Calculated properties

We ran DFT-PBEsol on AgGa2LaZn in #119 and found that its cell volume is 197.1 Å³, its number of formula units Z is 2 and its volume per atom is 19.71 Å³.
When Li2SrCaSb2 in P-3m1 is calculated with r²SCAN+rVV10, the cell volume V (6 atoms) is 155.5 Å³.
When FeMn2Ni in #99 is calculated with DFT-PBEsol (remark: doubtful), the unit cell volume (Z = 1) is 42.09 Å³.
We ran DFT-r2SCAN on HgO6Ru2 in #162 and found that its cell volume V (9 atoms) is 111.8 Å³ and its volume per atom is 12.42 Å³.